{"compound": "NaZnP", "space_group": "P63/mmc, hexagonal", "method": "r2SCAN meta-GGA", "ΔH_f [eV atom⁻¹]": -0.55}
{"compound": "YAlN2", "space_group": "P3m1, trigonal", "method": "DFT (PBEsol)", "softest optical mode frequency at q = 0 (negative if unstable) [cm^-1]": 170.0, "mean electronic dielectric constant ε_∞": 6.252, "long-wavelength index of refraction (isotropic average)": 2.500, "n_e − n_o": -0.136}
{"compound": "CsMn2(PO4)2", "space_group": "I-4", "method": "r2SCAN meta-GGA", "remark": "the magnetic order is undecided", "largest atom-resolved magnetic moment [Bohr magnetons]": 3.72, "μ_0M [T]": 0.45}
{"compound": "Sr3PCl3", "space_group": "Pm-3m", "method": "HSE06 hybrid DFT", "calculated minimum vertical gap between the valence and conduction bands [eV]": 2.44}
{"compound": "B2 osmium monosilicide", "method": "DFT (PBEsol)", "orientationally averaged unscreened plasma frequency [eV]": 6.232, "direction-averaged ρλ [10⁻¹⁶ Ω m²]": 15.29}
{"compound": "mercurous iodide (HgI)", "space_group": "R-3m, rhombohedral", "method": "HSE06+D3", "ΔH_f [eV atom⁻¹]": -0.22, "measured": "Hg2I2 (I4/mmm): formation enthalpy -28.91 kcal/mol (298 K)"}
{"compound": "K3NaV2O7", "space_group": "C2/m, monoclinic", "method": "r2SCAN meta-GGA", "high-frequency dielectric constant": 2.86}
{"compound": "L21 HfCu2Al", "method": "DFT (PBEsol)", "electronic density of states near the Fermi level (within about 0.2 eV) [states/eV per atom]": 0.300, "Fermi-surface average of v_F [10⁵ m/s]": 7.683, "modulus of rigidity (Hill average) [GPa]": 55.10, "E_VRH [GPa]": 146.9, "elastic stiffness c11 [GPa]": 192.6, "elastic stiffness c12 [GPa]": 123.9}